Computed values

formula & space group & functional & average on-site harmonic force constant for vanadium [N/m] & average on-site harmonic force constant for phosphorus [N/m] & average on-site harmonic force constant for oxygen [N/m] \\
\hline
β-VO(PO4) & Pnma & DFT (r2SCAN) & 634 & 942 & 348 \\